Within r2SCAN, A15 V₃Ge is found to have a density of 7.05 g/cm³. Within SevenNet-0 (machine-learned potential), Cs₂PbCl₂Br₂ (I4/mmm, no. 139) is found to have a bulk modulus of 14 GPa.